Computed values

Formula  Symmetry  Functional  Calculated energy band gap [eV]  experiment
CrHf$_4$W  P4/mmm, #123  LAK  0.00  -
ordered KNaS$_{0.5}$Se$_{0.5}$  P4mm, #99  LDA  2.23  -
SnO2  P6222  HSE  3.79  SnO2 (phase not stated): band gap = 3.6 eV (bulk, approximate)
Ge$_2$Ru$_6$SnZr$_3$  Immm, #71  GGA-PBEsol  0.00  -